When a molybdenum diboride (101̄4) [R3̄m]/titanium nitride (100) [Fm3̄m] junction is calculated with r2SCAN+rVV10, the work of interfacial separation is 2.43 J m⁻², the closest atomic contact across the interface is 2.23 Å and the work function difference (MoB₂ minus TiN) is 2.03 eV.
When Immm V3B4(001) on I4/mmm TiGa3(001) is calculated with r2SCAN+rVV10, the work of interfacial separation is 4.31 J m⁻², the closest atomic contact across the interface is 2.30 Å and the work function difference (V₃B₄ minus TiGa₃) is -0.19 eV.
When Pmc21 ScAlN2(010) [wurtzite (10-10)] on P21/c TaON(100), fit 2 is calculated with r2SCAN+rVV10, the work of interfacial separation is 1.49 J m⁻², the closest atomic contact across the interface is 1.88 Å and the interfacial dipole energy is -2.29 eV.
We ran r2SCAN+rVV10 on a gallium germanium telluride (0001) [R3̄m]/hafnium disulfide (0001) [P3̄m1] junction and found that its work of interfacial separation is 0.223 J m⁻², its closest atomic contact across the interface is 3.66 Å and its interfacial dipole energy is -0.489 eV.
We ran r2SCAN+rVV10 on a rhodium(100) [Fm3̄m]/SRO(010) [Pnma] junction and found that its work of interfacial separation is 3.30 J m⁻², its closest atomic contact across the interface is 1.94 Å and its work function difference (Rh minus SrRuO₃) is 0.397 eV.
When a thallium indium ditelluride (100) [I4/mcm]/phosphorus(010) [Cmce] junction is calculated with r2SCAN+rVV10, the work of interfacial separation is 0.230 J m⁻², the closest atomic contact across the interface is 3.48 Å and the interfacial dipole energy is 0.0513 eV.
We ran r2SCAN+rVV10 on a lead sulfide (110) [Fm3̄m]/germanium monosulfide (100) [Pnma] junction, lattice match 3 and found that its work of interfacial separation is 0.402 J m⁻², its closest atomic contact across the interface is 3.29 Å and its interfacial dipole energy is 0.137 eV.
We ran r2SCAN+rVV10 on silver(111) bonded to rutile-structured ruthenium dioxide (100) and found that its work of separation (WoS) is 1.15 J m⁻², its work of adhesion (lesser of the work of separation and twice the metal surface energy) is 1.15 J m⁻², its contact angle θ is 94 degrees and its equilibrium interface separation deq is 1.92 Å.
We ran r2SCAN+rVV10 on a tungsten(110) [Im3̄m]/hafnium carbide (100) [Fm3̄m] junction and found that its work of interfacial separation is 3.59 J m⁻², its closest atomic contact across the interface is 2.20 Å and its work function difference (W minus HfC) is 0.638 eV.
When a tungsten ditelluride (001) [Pmn2₁]/dicalcium silicide (100) [Pnma] junction is calculated with r2SCAN+rVV10 (remark: this method failed a lab check: work of separation), the work of interfacial separation is 0.70 J m⁻².
We ran r2SCAN+rVV10 on a Ba₄Ta₂O₉(0001) [P6₃/m]/gallium germanium telluride (0001) [R3̄m] junction and found that its work of interfacial separation is 0.19 J m⁻², its closest atomic contact across the interface is 3.55 Å and its interfacial dipole energy is -0.51 eV.
We ran r2SCAN+rVV10 on P21/m MoTe2(001) on I4/mmm WSi2(101) and found that its work of interfacial separation is 0.64 J m⁻², its closest atomic contact across the interface is 2.57 Å and its work function difference (MoTe₂ minus WSi₂) is -0.45 eV.
When Im-3m Li(111) on Fm-3m ThGe(100), fit 2 is calculated with r2SCAN+rVV10, the work of interfacial separation is 1.43 J m⁻², the closest atomic contact across the interface is 2.68 Å and the work function difference (Li minus ThGe) is -0.967 eV.
When an iridium triphosphide (100) [Im3̄]/K₂MgH₄(001) [I4/mmm] junction is calculated with r2SCAN+rVV10, the work of interfacial separation is 0.85 J m⁻², the closest atomic contact across the interface is 1.43 Å and the interfacial dipole energy is 2.63 eV.
When thallium(0001) bonded to fluorite-structured barium fluoride (110) is calculated with r2SCAN+rVV10 (remark: this method failed a lab check: a work of adhesion's change between two substrates), the work of separation (WoS) is 0.31 J m⁻², the work of adhesion (lesser of the work of separation and twice the metal surface energy) is 0.31 J m⁻² and the contact angle θ is 110 degrees.
We ran r2SCAN+rVV10 on lead(111) bonded to Ti-terminated tetragonal perovskite-structured lead titanate (100) (remark: this method failed a lab check: a work of adhesion's change between two substrates) and found that its work of separation (WoS) is 0.57 J m⁻², its work of adhesion (lesser of the work of separation and twice the metal surface energy) is 0.57 J m⁻² and its contact angle θ is 77 degrees.